First-principles data

Formula & Space group & Theory & Result \\
\hline
Au4AgCu3 & Pmma, orthorhombic & DFT (r2SCAN) & interband ε2 (0.5 eV) 75; interband ε2 (0.75 eV) 27; interband ε2 (1 eV) 15; interband ε2 (1.25 eV) 7.3; interband ε2 (1.5 eV) 4.4; interband ε2 (2 eV) 8.6 \\
AuCu4 & Immm, orthorhombic & DFT (r2SCAN) & interband ε2 (0.5 eV) 79; interband ε2 (0.75 eV) 24; interband ε2 (1 eV) 10; interband ε2 (1.25 eV) 4.6; interband ε2 (1.5 eV) 3.0; interband ε2 (2 eV) 8.8 \\
CaAg2Zn4 & I4/mmm & DFT (r2SCAN) & interband ε2 (3 eV) 16; interband ε2 (5 eV) 3.4 \\
Ru7Lu4Ge6 & Im-3m, cubic & DFT (r2SCAN) & interband ε2 (0.5 eV) 49; interband ε2 (0.75 eV) 40; interband ε2 (1 eV) 28; interband ε2 (1.25 eV) 32; interband ε2 (1.5 eV) 23; interband ε2 (2 eV) 25 \\
ZrP & Fm-3m & DFT (r2SCAN) & interband ε2 (0.5 eV) 29; interband ε2 (0.75 eV) 16; interband ε2 (1 eV) 12; interband ε2 (1.25 eV) 10; interband ε2 (1.5 eV) 7.5; interband ε2 (2 eV) 6.5 \\
SrZn2AlGe & Imm2 & DFT (r2SCAN) & interband ε2 (0.5 eV) 21; interband ε2 (0.75 eV) 15; interband ε2 (1 eV) 9.4; interband ε2 (1.25 eV) 14; interband ε2 (1.5 eV) 14; interband ε2 (2 eV) 20 \\
ZnIr2Sc & P4/mmm, tetragonal & DFT (r2SCAN) & interband ε2 (0.5 eV) 20; interband ε2 (0.75 eV) 9.7; interband ε2 (1 eV) 9.4; interband ε2 (1.25 eV) 12; interband ε2 (1.5 eV) 14; interband ε2 (2 eV) 24 \\
InZn6Ba2 & P-3m1, trigonal & DFT (r2SCAN) & interband ε2 (0.5 eV) 96; interband ε2 (0.75 eV) 64; interband ε2 (1 eV) 50; interband ε2 (1.25 eV) 29; interband ε2 (1.5 eV) 23; interband ε2 (2 eV) 18 \\
Rh3MgSr3 & Cmcm, orthorhombic & DFT (r2SCAN) & interband ε2 (3 eV) 11; interband ε2 (5 eV) 3.6 \\
Bi5TiLa3 & P6_3/mcm, hexagonal & r²SCAN+rVV10 & interband ε2 (0.5 eV) 29; interband ε2 (0.75 eV) 35; interband ε2 (1 eV) 21; interband ε2 (1.25 eV) 20; interband ε2 (1.5 eV) 23; interband ε2 (2 eV) 18 \\
SrHfZr2N4 & R3m & DFT (r2SCAN) & interband ε2 (0.5 eV) 6.0; interband ε2 (0.75 eV) 3.1; interband ε2 (1 eV) 24; interband ε2 (1.25 eV) 17; interband ε2 (1.5 eV) 7.0; interband ε2 (2 eV) 1.9 \\
AlPtCu2 & I-4m2, tetragonal & DFT (r2SCAN) & interband ε2 (0.5 eV) 40; interband ε2 (0.75 eV) 37; interband ε2 (1 eV) 33; interband ε2 (1.25 eV) 19; interband ε2 (1.5 eV) 16; interband ε2 (2 eV) 12 \\